Computed values

Task: estimate the r²SCAN+rVV10 result for a-B₆₈H₃₂ (density 1.469 g/cm³) (remark: a learned potential made the glass).
Answer: Cahill-Pohl lower limit to the thermal conductivity at room temperature 1.6 W m-1 K-1, high-temperature minimum thermal conductivity (Cahill model) 2.3 W m-1 K-1, longitudinal sound velocity 7.74 km/s and shear wave velocity 4.82 km/s

Q: What does r²SCANh give for Ag3AsSe4 in I-42m?
A: The calculated direct band gap is 0.68 eV, the calculated band gap with SOC is 0.60 eV, the ρ_calc is 5.68 g/cm³ and the decomposition energy ΔEd (compound minus competing phases) is 24 meV atom⁻¹.

Task: estimate the r²SCAN result for orthorhombic Al₄Ni₂ScZr in Amm2.
Answer: cell volume per atom 15.7 Å³/atom

Task: estimate the r²SCAN result for hexagonal Mn₅Si₃ in P6₃/mcm (T = 600 K).
Answer: third-order anharmonic force in classically sampled thermal configurations as a percent of the harmonic force 20, percent of heat-carrying phonon scattering due to four-phonon processes 13 and off-diagonal contribution to lattice thermal conductivity in percent 10

Task: estimate the r²SCAN result for tetragonal HoOs₂Si₂ in I4/mmm.
Answer: B0 182 GPa

Task: estimate the r²SCAN result for orthorhombic GeSe₄Y₅ in Immm.
Answer: Im ε_inter at ħω = 0.5 eV 25, Im ε_inter at ħω = 0.75 eV 6.4, Im ε_inter at ħω = 1 eV 3.2, Im ε_inter at ħω = 1.25 eV 2.7, Im ε_inter at ħω = 1.5 eV 2.4 and Im ε_inter at ħω = 2 eV 4.4

Task: estimate the r²SCAN result for tetragonal BaCdNaP in P4/nmm (remark: without LO-TO splitting).
Answer: highest phonon wavenumber at q = 0 (without LO–TO splitting) 206 cm-1

Task: estimate the r²SCAN shifted to the HSE06 gap result for SrMg2MnSe4 in Cmcm.
Answer: RI (long-wavelength limit) 2.40, ion-clamped dielectric constant 5.75, refractive index n (λ = 589 nm) 2.55, zero-frequency electronic birefringence Δn(0) 0.017, double refraction for 589 nm light 0.023 and Abbe no. 12

Q: What does r²SCAN give for hexagonal O₈SiSn₆ in P6₃mc (remark: has imaginary modes; without LO-TO splitting)?
A: The highest phonon wavenumber at q = 0 (without LO–TO splitting) is 870 cm-1.

Q: What does HSE06 with spin–orbit coupling give for electrons in half-Heusler NbRuSb in F-43m?
A: The Seebeck coefficient at 900 K and a carrier concentration of 1e+18 cm⁻³ is -527 μV K⁻¹, the Seebeck coefficient at 900 K and a carrier concentration of 1e+19 cm⁻³ is -402 μV K⁻¹, the Seebeck coefficient at 900 K and a carrier concentration of 1e+20 cm⁻³ is -218 μV K⁻¹ and the Seebeck coefficient at 900 K and a carrier concentration of 1e+21 cm⁻³ is -108 μV K⁻¹.

Task: estimate the r²SCAN result for orthorhombic C₃EuNa₃O₉ in Ama2.
Answer: average partial charge on sodium by Bader partitioning 0.90 e, average partial charge on europium by Bader partitioning 2.15 e, average partial charge on carbon by Bader partitioning 2.36 e and average partial charge on oxygen by Bader partitioning -1.33 e

Task: estimate the GGA-PBE result for TbMnO3 in Pnma (remark: in its own antiferromagnetic order; 4f moments left out).
Answer: net spin moment 0.00 μB/atom

Task: estimate the r²SCAN result for crystalline HfAlN2 on amorphous HfO2 with 7 O/nm² between them (remark: a learned potential made the glass).
Answer: vacuum work function of the separated metal slab 5.824 eV

Task: estimate the HSE result for tetragonal AlAsGa₄N₄ in I4̄m2 (under 10 GPa).
Answer: calculated energy band gap 0.00 eV

Q: What does r²SCAN give for monoclinic MoP₄ in C2/c?
A: The cell volume per atom is 16.3 Å³/atom.

Q: What does r²SCAN+rVV10 give for a-Sb₂₂Te₃₂Se₂₄S₂₂ (at.%) (remark: a learned potential made the glass; this method failed its lab check; its conductivities tend to be low)?
A: The AF thermal conductivity at 600 K is 0.154 W m-1 K-1.

Task: estimate the HSE result for monoclinic GeNaO₅Sb in C2/c.
Answer: calculated direct band gap 4.14 eV

Task: estimate the r²SCAN result for LaScZn3 in Cmcm.
Answer: worst-axis ρ0λ 28.4 ×10⁻¹⁶ Ω m² and transport spin polarisation 1 %

Q: What does r²SCAN give for tetragonal HfIr₂SrZr in I4̄m2 (remark: metallic, and in good metals electrons carry most of the heat)?
A: The Pugh's ratio B/G is 3.72, the compressional wave velocity is 3.87 km/s, the speed of sound (transverse waves) is 1.72 km/s, the vm is 1.94 km/s, the ΘD is 204 K and the κ_min is 0.51 W m-1 K-1.

Q: What does r²SCAN give for monoclinic BaNiSr₄ in C2/c?
A: The elastic stiffness C46 is 1.4 GPa.

Q: What does r²SCAN shifted to the HSE06 gap give for monoclinic Li₃O₆SbZn₂ in C2/m?
A: The RI (long-wavelength limit) is 1.85, the ion-clamped dielectric constant is 3.41, the refractive index n (λ = 589 nm) is 1.87, the zero-frequency electronic birefringence Δn(0) is 0.045, the double refraction for 589 nm light is 0.048 and the Abbe no. is 48.

Q: What does HSE give for Cs2NpO2Br4 in C2/m?
A: The maximum absolute site-projected moment within Np spheres is 0.83 μ_B.

Q: What does r²SCAN give for trigonal CNSc₃Sn in P3̄m1?
A: The mean imaginary part of the interband dielectric function from 800 to 2500 nm is 21.

Task: estimate the r²SCAN result for monoclinic FeNiPd₄ in C2/m.
Answer: formation energy per atom -0.08 eV atom⁻¹

Task: estimate the r²SCAN+rVV10 and r²SCAN result for orthorhombic Cl₄GaNa in P2₁2₁2₁.
Answer: electron Fröhlich parameter αe 3.79, stabilisation energy of the electron polaron 92 meV, polaronic electron mass 1.3 m₀ and mean LO phonon frequency ωLO 23 meV

Q: What does r²SCAN give for the (123̄0) face of hexagonal InMo₃Se₃ in P6₃/m (remark: perhaps lowered by a distortion)?
A: The E_surf is 0.14 J/m².

Task: estimate the r²SCAN result for Si2B2O7 in C2/m.
Answer: net spin moment 0.00 μB/atom

Task: estimate the r²SCAN result for rhombohedral MoNb₂V₃ in R3̄m.
Answer: minimum V–Mo interatomic distance 2.53 Å and minimum Nb–V interatomic distance 2.97 Å

Task: estimate the r²SCAN result for tetragonal Al₂NbPt₃ in P4/mmm.
Answer: abs(CQ) for Al 2.15 MHz and highest ν_NQR(Al) 0.645 MHz

Q: What does AM05 give for tetragonal Na₂NbO₄Tl in I4̄2m (biaxial ε∥ = -3%, (001) plane)?
A: The strain energy per atom is 2.438 meV atom⁻¹ and the average in-plane stress (tensile positive) is -0.721 GPa.

Q: What does r²SCAN give for La3PtCu in P-1?
A: The nearest-neighbour Cu–Cu distance is 2.53 Å and the minimum La–Pt interatomic distance is 2.89 Å.

Q: What does r²SCAN+rVV10 give for the (100) face of tetragonal BiSnZr in P4/nmm (outermost layer BiSnZr, subsurface BiSnZr)?
A: The E_surf is 1.31 J/m².